Computed values

crystal  space group  system  expt.  method  remark  result
rhombohedral KNdS₂ (potassium neodymium sulfide)  R3̄m  magnesium dopant on a neodymium site  -  HSE06  further charges may be stable; 4f levels left out  (-/+) transition level above the valence band 0.89 eV; (-/+) transition level below the conduction band 2.23 eV
wolframite InNbO₄  -  magnesium dopant on an indium site  -  HSE06  -  (-/+) transition level above the valence band 1.04 eV; (-/+) transition level below the conduction band 3.84 eV
alpha-Al₂O₃  R3̄c  calcium dopant on an aluminum site complexed with interstitial copper  -  PBE0  the host may rearrange around Ca_Al–Cu_i(-2)  (2-/0) transition level above the valence band 7.78 eV
trigonal SrCu₂GeS₄  P3₂21  copper-on-germanium antisite  -  r2SCAN with HSE06 band edges  -  (3-/2-) triple acceptor level above the valence band 2.06 eV; (3-/2-) triple acceptor level below the conduction band 0.33 eV
tetragonal BaHfN₂ (barium hafnium nitride)  P4/nmm  interstitial hafnium  -  DD-RSH-CAM  further charges may be stable  (0/+) donor level above the valence band 2.61 eV; (0/+) donor level below the conduction band 0.00 eV
a-La₂Hf₂O₇  -  interstitial fluorine, ⟨…⟩ over sites  -  r2SCAN  the same calculation in HSE06 failed its lab check; a learned potential made the glass  (-/0) acceptor level above the valence band 0.25 eV
monoclinic CdZn₂S₃ (cadmium zinc sulfide)  Cc  sulfur vacancy defect, Wyckoff site 4a, x = 0.14, y = 0.26, z = 0.87  -  r2SCAN with HSE06 band edges  further charges may be stable  (0/2+) transition level above the valence band 1.51 eV; (0/2+) transition level below the conduction band 1.31 eV
orthorhombic MgCd₂Se₂S  Cmc2₁  sulfur vacancy defect  -  HSE06  further charges may be stable  (0/2+) transition level above the valence band 1.31 eV; (0/2+) transition level below the conduction band 1.15 eV
rocksalt AlN  -  magnesium dopant on an aluminum site  AlN (P63mc): defect level above the valence band 630 meV (for Mg, acceptor); AlN (wurtzite, P63mc): defect level above the valence band 0.51 eV (for Mg, acceptor)  HSE06  -  (-/0) acceptor level above the valence band 0.05 eV; (-/0) acceptor level below the conduction band 6.00 eV
HfZrO₄ (hafnium zirconium oxide)  Pc  silicon dopant on a hafnium site complexed with a silicon dopant on a hafnium site, ordered alloy  -  HSE06  some electrons of Si_Hf–Si_Hf(-2) may be the host's own  (2-/0) transition level above the valence band 4.79 eV; (2-/0) transition level below the conduction band 0.79 eV
antifluorite Mg₂Ge  Fm3̄m  gallium dopant on a germanium site  -  r2SCAN with HSE06 band edges  -  (-/0) acceptor level above the valence band 0.02 eV; (-/0) acceptor level below the conduction band 0.49 eV
cubic C  Fd3̄m  substitutional sulfur atom complexed with a substitutional silicon atom  -  r2SCAN  -  (+/2+) double donor level above the valence band 1.98 eV; (0/+) donor level above the valence band 2.87 eV; (-/0) acceptor level above the valence band 4.33 eV